First-principles data

hexagonal TiNiIn [No. 189] / DFT (r2SCAN) / ΔEf -0.31 eV per atom
Ir4SiP [P4/mmm] / DFT (r2SCAN) / ΔEf -0.53 eV per atom
orthorhombic Pb3Si [No. 51] / r2SCAN+rVV10 (remark: doubtful: it includes the strain energy of another functional's geometry) / ΔEf 0.37 eV per atom
Pb0.636Zn0.364S [No. 225], random substitutional alloy / r2SCAN+rVV10 (remark: The cell didn't keep the structure that is given, since its atoms moved up to 1.4 Å from their sites, so its values are those of a distorted form) / ΔEf -0.65 eV per atom
monoclinic PdPt2TeS5 [No. 8] / SCAN+rVV10 / ΔEf -0.48 eV per atom
orthorhombic InGa3PAs3 [No. 25] / hybrid DFT (HSE06) / ΔEf -0.42 eV per atom
tetragonal KTlSe2 [No. 140] / DFT (PBEsol) / ΔEf -0.64 eV per atom
orthorhombic HgNiO [No. 65] / DFT (r2SCAN) / ΔEf -0.47 eV per atom
tetragonal MgRuNi2C [No. 123] / MACE-MPA-0 (machine-learned potential) / ΔEf -0.09 eV per atom
Cu2ZnSiSe2S2 [Pc] / DFT (r2SCAN) / ΔEf -0.58 eV per atom
TaPdZn2 [P4/mmm] / r2SCAN+SOC / ΔEf -0.25 eV per atom
trigonal Ga3B3As4Sb2 [No. 156] / hybrid DFT (HSE06) (remark: doubtful: it includes the strain energy of another functional's geometry) / ΔEf -0.03 eV per atom
hexagonal Hf4Al3 [No. 191] / optB88-vdW / ΔEf -0.39 eV per atom
SrNiAl4 [Cmcm] / DFT (r2SCAN) / ΔEf -0.36 eV per atom
monoclinic KSrPSe4 [No. 11] / r2SCAN+rVV10 / ΔEf -1.17 eV per atom
tetragonal BaCaSn2O6 [No. 123] / DFT (PBEsol) / ΔEf -2.26 eV per atom
hexagonal Ca2Cu2PAs [No. 187] / hybrid DFT (HSE06) / ΔEf -0.95 eV per atom
tetragonal LaTaO4 [No. 88] / DFT (LDA) (remark: doubtful: it includes the strain energy of another functional's geometry) / ΔEf -3.58 eV per atom
monoclinic AuAsS [No. 11] / HSE06+D3 / ΔEf 0.03 eV per atom
orthorhombic K2Sb(SO4)F3 [No. 19] / DFT (r2SCAN) / ΔEf -2.23 eV per atom
monoclinic TaSe3 [No. 11] / r2SCAN+D4 / ΔEf -0.76 eV per atom
monoclinic Ca2BiSbO6 [No. 11] / DFT (r2SCAN) / ΔEf -2.18 eV per atom
orthorhombic MnNiP [No. 62] / DFT (r2SCAN) / ΔEf -0.64 eV per atom
rhombohedral GaGeSbSe4 [No. 160] / rVV10 / ΔEf -0.29 eV per atom